Computed values

In₂O₆Zn₃ (space group P1) by derived from DFT (r2SCAN) => band gap of the r2SCAN starting point for G0W0 1.26 eV